DFT results

r²SCAN predicts that La5BiTe4 in I4/mmm has an intrinsic resistivity at 300 K of 31.0 uOhm cm.